At the r2SCAN+rVV10 with HSE06 band edges level, P4mm PbTiO3(100) with a F-43m GaAs(100) overlayer shows a VBO (GaAs relative to PbTiO3) of 1.82 eV and a CBO (GaAs relative to PbTiO3) of 0.27 eV.

At the r2SCAN+rVV10 with HSE06 band edges level, Fd-3m Ge(110) with a Pnma Sr3SiO(100) overlayer shows a VBO (Sr3SiO relative to Ge) of 0.07 eV and a CBO (Sr3SiO relative to Ge) of 0.08 eV.

At the r2SCAN+rVV10 with HSE06 band edges level, F-43m InP(110) with an I-42m Cu2CdGeTe4(001) overlayer shows a VBO (Cu2CdGeTe4 relative to InP) of 0.803 eV and a CBO (Cu2CdGeTe4 relative to InP) of -0.0536 eV.

According to r2SCAN+rVV10 with HSE06 band edges, Imma Zn2SnO4(100) [spinel (110)] with a Pm-3m Sr3BiN(110) overlayer has a VBO (Sr3BiN relative to Zn2SnO4) of 2.98 eV and a CBO (Sr3BiN relative to Zn2SnO4) of 0.888 eV.